DFT results

Rb₂KPOS₃ [Cm, no. 8] / r2SCAN / volume of the unit cell: 427.5 Å³ / number of formula units Z: 2
NbV₃O₈ [Cmmm, no. 65] / MACE-MPA-0 (machine-learned potential) / volume of the unit cell (Z = 2): 263.9 Å³
Ba₄Cu₃MnO₁₂ [Im3̄m, no. 229] / r2SCAN / volume of the unit cell (40 atoms): 493.6 Å³
anatase TiO₂ / optB88-vdW / volume of the unit cell: 139.1 Å³ / number of atoms in the cell: 12